crystal; symmetry; system; theory; remark; surface energy [J/m2]
Ta2Al2BeO9(20-1) slab; #9; -; DFT (r2SCAN); -; 1.2
La2NbO5; Pnma; (102) surface; DFT (r2SCAN); perhaps lowered by a distortion; 0.7
Ta2NbRh; Fm-3m; (111) surface; DFT (r2SCAN); -; 2.9
Zr2N2Te(10-10) slab; #194; -; r2SCAN+rVV10; -; 1.1
OsCoMn6(310) slab; #65; -; DFT (r2SCAN); -; 2.2
bcc yttrium(100) slab; -; -; r2SCAN+rVV10; -; 0.9
NiPd5GeSi2(010) slab; #38; 5.6 Å film; r2SCAN+rVV10; -; 1.8
In4Se; I4/m; (211) surface; r2SCAN+rVV10; perhaps lowered by a distortion; 0.3
Sn3Se4(01-18) slab; #166; outermost layer a half-occupied layer of SnSe2, subsurface Se; r2SCAN+rVV10; -; 0.4
D022 Ni3Mo(100) slab; -; 7.1 Å film; MACE-MPA-0 (machine-learned potential); -; 2.6
Cu6Ag; Immm; (015) surface; DFT (r2SCAN); -; 1.5
Al5Ni2TaTi2(101) slab; #127; 7.1 Å film; DFT (PBEsol); -; 2.3